Calculated properties

* AuSbTe2 (R3m): MACE-MPA-0 (machine-learned potential) volume of the unit cell (hexagonal axes, Z = 3) 348.2 Å³
* Ba3Pd3GaSi2Ge6 (Fmm2): PET-OMAD-S (machine-learned potential) unit-cell volume 1247 Å³, number of atoms in the cell 60